- Mn2Os2O7 (I4122): r2SCAN+U formation energy -1.51 eV atom⁻¹
- Sn3Pb3STe5 (Cm): PBEsol formation energy -0.34 eV atom⁻¹
- RbNaCoMnSe3 (C2/m): r2SCAN formation energy -0.94 eV atom⁻¹
- ScTiNi2 (P4/mmm): r2SCAN formation energy -0.43 eV atom⁻¹
- Mg2Al2Se5 (P-3m1): r2SCAN+rVV10 formation energy -1.21 eV atom⁻¹
- C22H28MnN4O6 (P-1): r2SCAN+rVV10 formation energy -0.32 eV atom⁻¹
- Ta2ReS4Se2 (P3m1): rev-vdW-DF2 formation energy -0.84 eV atom⁻¹
- InSb2Te3Se (Pm): PET-MAD-S 1.6 (machine-learned potential) (remark: doubtful: it includes the strain energy of another functional's geometry) formation energy -0.24 eV atom⁻¹
- MoIrGeSi (P4mm): vdW-DF2 (remark: doubtful: it includes the strain energy of another functional's geometry) formation energy 0.28 eV atom⁻¹
- TiWCu (P4/nmm): r2SCAN formation energy -0.12 eV atom⁻¹
- ScCu3Ge2 (C2/m): r2SCAN formation energy -0.32 eV atom⁻¹
- CaReF6 (R-3): r2SCAN formation energy -3.06 eV atom⁻¹
- Ca3Fe2O6 (R-3c): r2SCAN formation energy -2.51 eV atom⁻¹
- MgCoSb (R-3m): r2SCAN formation energy -0.14 eV atom⁻¹
- NpRhIr2B2 (Cmmm): r2SCAN formation energy -0.68 eV atom⁻¹
- Zr6RuTeSe (P-6): AM05 formation energy -0.70 eV atom⁻¹